Simulation summary

Within a dielectric-dependent hybrid + SOC, the LaLu0.75Sc0.25O3/LaIn0.75Al0.25O3 interface, pseudomorphic on LaLu0.75Sc0.25O3(001) is found to have a computed energy gap of LaLu0.75Sc0.25O3 of 6.296 eV and a computed energy gap of LaIn0.75Al0.25O3 of 5.022 eV.
the Ge0.5Si0.5/Si0.8125Ge0.0625Sn0.125 interface, pseudomorphic on Ge(001) was studied in HSE06 + SOC, where its computed energy gap of Ge0.5Si0.5 equals 0.668 eV.
Al0.5Ga0.5N/In0.25Al0.6875Ga0.0625N on GaN(0001) was studied in HSE06 + SOC, where its computed energy gap of Al0.5Ga0.5N equals 4.121 eV and its computed energy gap of In0.25Al0.6875Ga0.0625N equals 3.495 eV.